α′-Ag3In by DFT-r2SCAN → cell volume V (Z = 1) 73.42 Å³
A-type Pr2O3 (space group P-3m1) by DFT (LDA) → cell volume V 76.15 Å³, number of formula units Z 1
cubic Pr2TiCoO6 (space group Fm-3m, #225) by DFT-PBEsol → cell volume V 438.8 Å³, number of atoms in the cell 40
SnGeO4 (space group Cmmm) by DFT-r2SCAN → cell volume V (12 atoms) 128.0 Å³, volume per atom 10.67 Å³
monoclinic BaPd2S4 (space group P21/m, #11) by PET-OMat-S (machine-learned potential) → cell volume V (Z = 2) 321.9 Å³
Ag2In2GeO6 (space group C2/m) by DFT-r2SCAN → cell volume V 320.1 Å³, number of formula units Z 2
tetragonal Ca2PdH4 (space group I4/mmm, #139) by HSEsol → cell volume V (14 atoms) 169.4 Å³, volume per atom 12.10 Å³
delafossite copper indium oxide (space group R-3m, #166) by DFT-PBEsol → cell volume V (hexagonal axes) 162.3 Å³, number of formula units Z 3
monoclinic BaSrSn2Se4 (space group P2/m, #10) by DFT-PBEsol → cell volume V 238.1 Å³, number of formula units Z 1
trigonal bismuth selenobromide (space group P3m1, #156) by r2SCAN+D3(BJ) → cell volume V (Z = 1) 95.13 Å³
trigonal ScAl5N6 (space group P31m, #157) by PET-OMAD-S (machine-learned potential) → cell volume V (12 atoms) 132.0 Å³
IrRh (space group R-3m) by DFT-r2SCAN → cell volume V (hexagonal axes) 83.71 Å³, number of formula units Z 3, volume per atom 13.95 Å³